Simulation summary

* Zr2RuHg (P4/mmm), on the lattice of Zr2RuZn: DFT-PBEsol density of states within about 0.2 eV of the Fermi energy 0.745 states/eV per atom, average Fermi velocity 3.665 10⁵ m/s
* Al2CuNi2Pt (Amm2, orthorhombic), ε_[001] = -0.8%, uniaxial: DFT-PBEsol density of states within about 0.2 eV of the Fermi energy 0.431 states/eV per atom, total energy per atom referenced to zero strain 0.307 meV atom⁻¹, uniaxial stress (tension positive) -1.129 GPa
* La6Ru2Zn (C2/m), (010) surface, 10.5 Å film: hybrid DFT (HSE06) density of states within about 0.2 eV of the Fermi energy 0.765 states/eV per atom
* MgHf2S4 (C2/m), (001) surface, 16.4 Å film: mBEEF density of states within about 0.2 eV of the Fermi energy 0.274 states/eV per atom
* AgAsY (P-6m2, hexagonal), in the unit cell of YPdAs: TM density of states within about 0.2 eV of the Fermi energy 0.521 states/eV per atom, average Fermi velocity 4.659 10⁵ m/s
* YZr3 (P4/mmm): WC density of states within about 0.2 eV of the Fermi energy 1.476 states/eV per atom, average Fermi velocity 2.571 10⁵ m/s
* Cu4Zn5 (I4/mmm, tetragonal): MS1 density of states within about 0.2 eV of the Fermi energy 0.209 states/eV per atom
* P2ScTi (I41/amd, tetragonal): DFT (LDA) density of states within about 0.2 eV of the Fermi energy 0.455 states/eV per atom
* WO2 (Fm-3m): DFT-PBEsol density of states within about 0.2 eV of the Fermi energy 1.432 states/eV per atom, average Fermi velocity 2.132 10⁵ m/s, polycrystalline shear modulus in the Voigt-Reuss-Hill approximation 43.45 GPa, isotropic Young's modulus in the Voigt–Reuss–Hill (VRH) scheme 124.8 GPa, E − E_rutile 461.8 meV atom⁻¹, Poisson's ratio ν_H in the Hill approximation 0.436
* W2Nb3C5 (P-6m2), on the lattice of W2Mo3C5: DFT (LDA) density of states within about 0.2 eV of the Fermi energy 0.449 states/eV per atom
* C4CaY (Cmmm, orthorhombic), ε_[001] = +1%, uniaxial: hybrid DFT (HSE06) density of states within about 0.2 eV of the Fermi energy 0.130 states/eV per atom, total energy per atom referenced to zero strain 0.623 meV atom⁻¹, uniaxial stress (tension positive) 1.419 GPa
* F2FeSe2Ti (Pm, monoclinic): rev-vdW-DF2 density of states within about 0.2 eV of the Fermi energy 0.712 states/eV per atom, spin polarization around the Fermi energy -82.29 %, largest local magnetic moment (spin contribution) 3.227 μ_B
* PSnSr4 (P4/mmm, tetragonal), (101) surface plane, film 4.4 angstroms in thickness: MS-B86bl density of states within about 0.2 eV of the Fermi energy 0.648 states/eV per atom
* CdPd5Sb (P4/mmm, tetragonal): hybrid DFT (HSE06) density of states within about 0.2 eV of the Fermi energy 0.233 states/eV per atom
* Zr6AlC (R-3): DFT (r2SCAN) density of states within about 0.2 eV of the Fermi energy 0.939 states/eV per atom
* SmB5C (P4mm): SCAN+rVV10 density of states within about 0.2 eV of the Fermi energy 0.591 states/eV per atom, spin polarization around the Fermi energy 80.86 %, largest local magnetic moment (spin contribution) 5.503 μ_B
* AsPtSr (I41md, tetragonal), (110) surface plane, film 13.6 angstroms in thickness: DFT-PBEsol density of states within about 0.2 eV of the Fermi energy 0.477 states/eV per atom
* PbSi5Sn2 (P-42m, tetragonal), ε_[001] = -1.5%, uniaxial: PBEsol+SOC density of states within about 0.2 eV of the Fermi energy 0.031 states/eV per atom
* Dy2CuGa (P4/mmm), -0.75% uniaxial strain along [001]: hybrid DFT (HSE06) (remark: not the ground state) density of states within about 0.2 eV of the Fermi energy 0.565 states/eV per atom, spin polarization around the Fermi energy 19.19 %, largest local magnetic moment (spin contribution) 5.111 μ_B, total energy per atom referenced to zero strain 0.257 meV atom⁻¹, uniaxial stress (tension positive) -0.520 GPa
* CCr2Pd2 (R-3m, rhombohedral), (10-11) surface plane, film 4.8 angstroms in thickness: DFT (r2SCAN) (remark: doubtful) density of states within about 0.2 eV of the Fermi energy 0.622 states/eV per atom, spin polarization around the Fermi energy 11.90 %, largest local magnetic moment (spin contribution) 2.700 μ_B
* AlCaPtSr (R3m, rhombohedral), (11-20) surface plane, film 12.9 angstroms in thickness: hybrid DFT (HSE06) density of states within about 0.2 eV of the Fermi energy 0.669 states/eV per atom
* Mo2N (I41/amd, tetragonal), under +3.6% shear between [110] and [001]: hybrid DFT (HSE06) density of states within about 0.2 eV of the Fermi energy 0.522 states/eV per atom
* CoSn2 (I4/mcm, tetragonal): DFT (r2SCAN) density of states within about 0.2 eV of the Fermi energy 0.452 states/eV per atom
* As2PtU (P4/nmm, tetragonal): hybrid DFT (HSE06) density of states within about 0.2 eV of the Fermi energy 0.435 states/eV per atom, spin polarization around the Fermi energy 7.59 %, largest local magnetic moment (spin contribution) 1.872 μ_B